Simulation summary

compound  symmetry  system  method  remark  result
Ba6Ge5N2  Pmmn  (011) surface, ending in half a plane of Ba over Ge  r2SCAN  -  surface energy per unit area 0.73 J m-2
PtCu3  Pm-3m  -  r2SCAN  -  temperature coefficient of resistivity at 300 K 0.36 % per K; resistivity ρ at T = 77 K 0.51 μΩ-cm; 300 K resistivity of a 8 nm line along the most conductive of the three axes 13 μΩ-cm; current-weighted electron mean free path at 300 K 31 nm; τ_Drude (300 K) 33 fs; electronic thermal conductivity LσT at 300 K (Wiedemann–Franz) 230 W/(m·K)
Ta2BaAs2  I4/mmm, tetragonal  -  r2SCAN  -  mean Bader effective charge Q_B of Ba 1.32 e; mean Bader effective charge Q_B of Ta 0.76 e; mean Bader effective charge Q_B of As -1.42 e
InLaBa  P4/nmm, tetragonal  -  r2SCAN  -  reflection dip wavelength λ_dip 580 nm; reflectivity at the bottom of the spectral dip 49 %
Pt6Mg5Ge  Cmmm, orthorhombic  -  r2SCAN  -  density of states at the Fermi energy including spin-orbit interaction 0.22 per eV per atom
orthorhombic perovskite ZrCaO3  -  Cd_Zr, 1 out of 8  HSE06  -  computed largest energy gap near the Fermi level 3.816 eV; computed highest occupied to lowest unoccupied eigenvalue gap 0.777 eV; net spin magnetisation per cell 2 μB; maximum local spin moment 0.283 μB
MoHoB4  Pbam, orthorhombic  C_B, Wyckoff position 4h (0.11, 0.55, 0.5)  r2SCAN with HSE06 band edges  further charges may be stable; 4f levels left out  donor level (+/0) above E_v 0.50 eV; donor level (+/0) below E_c 0.01 eV
SnCdAsSb  R3m, rhombohedral  -  OFR2  -  near-Fermi-level density of states (DOS, window half-width ≈ 0.2 eV) 0.056 states/eV per atom
Au4Ti  I4/m, tetragonal  -1% biaxial strain parallel to (001)  PBEsol  -  strain-induced change in total energy 1.221 meV/atom; average in-plane stress (σ_xx + σ_yy)/2 (tensile > 0) -0.950 GPa
MnBiSe2Br  Pnma, orthorhombic  -  r2SCAN+rVV10  -  computed bandgap 1.68 eV
Mg3N2  Ia-3  -  derived from AMSET without the carriers' screening of phonons (r2SCAN's bands fitted to HSE06's, with spin-orbit coupling), and from the phonons' Boltzmann equation (r2SCAN)  -  p-type zT_max at 900 K with κ_lat extrapolated from 300 K 0.1
RhMo2Ti3  P4/mmm, tetragonal  -  PBEsol  -  atomic volume 15.0 Å^3/atom
BeCaSi2O6  C2/c, monoclinic  -  r2SCAN  -  energy above the hull (EAH) 36 meV/atom; crystal binding energy relative to isolated atoms 6.34 eV/atom; density 2.89 g/cm3
RhOsO4  Cmmm  -  r2SCAN  -  density of states at the Fermi energy including spin-orbit interaction 0.16 per eV per atom; spin-orbit-corrected cohesive energy E_coh 5.19 eV/atom
AlPtHfLi  F-43m, cubic  -  HSE06  -  computed bandgap 1.81 eV
Ge3Sn  R-3m  -  PET-OMat-S (machine-learned potential)  metallic, and in good metals electrons carry most of the heat; the lattice part leaves out scattering by electrons, so may be too high  mean phonon thermal conductivity κ_ph at a temperature of 300 K 17.64 W/(m·K); in-plane (⊥ c) lattice thermal conductivity at 300 K 19.75 W/(m·K); κ_L,c(300 K) 13.43 W/(m·K); average κ_L at 300 K (isotopically pure) 19.05 W/(m·K)